{"formula": "Ag1 Al2 Ti1", "sg": "P4mm", "xc": "PBEsol", "volume of the conventional unit cell (4 atoms) [Å³]": 64.27}
{"formula": "Ti2CN", "sg": "C2/m", "xc": "PBEsol", "conventional cell volume [Å³]": 229.9, "number of atoms in the cell": 24}
{"formula": "B6 Si1 W12", "sg": "Im-3", "xc": "r2SCAN", "unit cell volume [Å³]": 467.8, "number of formula units Z": 2, "volume per atom [Å³]": 12.31}
{"formula": "Cs2AuAs", "sg": "Cmcm", "xc": "PET-OMat-S+D3(BJ) (machine-learned potential)", "cell volume V [Å³]": 574.0, "number of formula units Z": 4}
{"formula": "ordered Zr2Se0.5S0.5", "sg": "C2/m", "xc": "PET-OMAD-S (machine-learned potential)", "unit cell volume [Å³]": 489.8, "number of atoms in the cell": 24, "volume per atom [Å³]": 20.41}
{"formula": "Br6 In1 K1 Sr2", "sg": "R3", "xc": "r2SCAN", "volume of the conventional unit cell (hexagonal axes) [Å³]": 1167, "number of formula units Z": 3}
{"formula": "Au2 Ge1 Se4 Zn1", "sg": "I-4", "xc": "LDA", "cell volume (16 atoms) [Å³]": 374.7}
{"formula": "Cu1 Mo1 N2 Na1", "sg": "P-4m2", "xc": "PBE", "conventional cell volume (5 atoms) [Å³]": 73.83}
{"formula": "Be5 Ni1 O4", "sg": "P-4m2", "xc": "r2SCAN", "cell volume V [Å³]": 74.60, "number of formula units Z": 1, "volume per atom [Å³]": 7.460}
{"formula": "Ga2 Pt3 Zn3", "sg": "Pmm2", "xc": "PBEsol", "cell volume V (Z = 1) [Å³]": 116.1}
{"formula": "Al3 Hf2 Os1", "sg": "P63/mmc", "xc": "HISS", "cell volume (Z = 2) [Å³]": 198.6}
{"formula": "Ga1 N2 Sc1", "sg": "R-3m", "xc": "r2SCAN", "unit cell volume (hexagonal axes) [Å³]": 125.3, "number of formula units Z": 3, "volume per atom [Å³]": 10.44}
{"formula": "Ag4 Au1 Hf1", "sg": "F-43m", "xc": "PET-MAD-S 1.6 (machine-learned potential)", "unit cell volume (24 atoms) [Å³]": 430.9, "volume per atom [Å³]": 17.95}
{"formula": "Ge2 Si1 Zr1", "sg": "P3m1", "xc": "PET-OMat-S (machine-learned potential)", "cell volume (Z = 2) [Å³]": 167.2}
{"formula": "Mg3 Mo1 N4", "sg": "C2/m", "xc": "r2SCAN", "unit-cell volume (Z = 4) [Å³]": 387.7, "volume per atom [Å³]": 12.12}
{"formula": "Rh9 Sn2 Ta1", "sg": "P4/mmm", "xc": "r2SCAN", "volume of the unit cell [Å³]": 178.7, "number of atoms in the cell": 12, "volume per atom [Å³]": 14.89}
{"formula": "Au2 Mn1", "sg": "I4/mmm", "xc": "PBEsol", "unit cell volume (6 atoms) [Å³]": 95.81}
{"formula": "Mn3CuAl4", "sg": "Pmmm", "xc": "PBEsol", "volume of the unit cell [Å³]": 99.56, "number of atoms in the cell": 8, "volume per atom [Å³]": 12.44}
{"formula": "Al2 Co4 Sc1 Zr1", "sg": "P4/mmm", "xc": "PBEsol", "volume of the unit cell (16 atoms) [Å³]": 211.1}
{"formula": "NiAg2CuIn2", "sg": "P3m1", "xc": "PBEsol", "cell volume V (6 atoms) [Å³]": 96.38}
{"formula": "ordered Hf0.5Zr0.5O2", "sg": "I-4m2", "xc": "r2SCAN", "unit cell volume (12 atoms) [Å³]": 170.2}
{"formula": "Pt", "sg": "Im-3m", "xc": "r2SCAN", "unit cell volume [Å³]": 31.04, "number of atoms in the cell": 2, "volume per atom [Å³]": 15.52}
{"formula": "Ge1 I2 Sb1", "sg": "R-3m", "xc": "r2SCAN+rVV10", "unit cell volume (hexagonal axes) [Å³]": 1678, "number of atoms in the cell": 48}
{"formula": "Cr1 O4 Si1 Sr1", "sg": "C2/c", "xc": "r2SCAN", "cell volume V (Z = 4) [Å³]": 376.9}
{"formula": "Ba2 Br2 F1 H1", "sg": "P-4m2", "xc": "PET-MAD-S 1.6 (machine-learned potential)", "unit cell volume (Z = 1) [Å³]": 152.5}
{"formula": "C4 O1 Ti5", "sg": "Immm", "xc": "r2SCAN", "unit cell volume [Å³]": 201.2, "number of atoms in the cell": 20, "volume per atom [Å³]": 10.06}
{"formula": "Ge1 Ni1 Si1", "sg": "P4/mmm", "xc": "MACE-MPA-0 (machine-learned potential)", "cell volume V [Å³]": 177.7, "number of formula units Z": 4}
{"formula": "ordered CGe0.4Si0.6", "sg": "R3m", "xc": "PET-OMAD-S (machine-learned potential)", "cell volume V (hexagonal axes, 30 atoms) [Å³]": 331.2}
{"formula": "Ca1 Ga2 Zn1", "sg": "R-3m", "xc": "AM05", "unit cell volume (hexagonal axes, 12 atoms) [Å³]": 245.8}
{"formula": "La1 Nb1 O8 Zr2", "sg": "I-4", "xc": "HSE06", "conventional cell volume (24 atoms) [Å³]": 298.1}
{"formula": "Ni3In", "sg": "I4/mmm", "xc": "PBEsol", "volume of the conventional unit cell [Å³]": 99.76, "number of atoms in the cell": 8}
{"formula": "monazite CePO4", "xc": "r2SCAN+U", "unit cell volume [Å³]": 302.9, "number of atoms in the cell": 24, "volume per atom [Å³]": 12.62}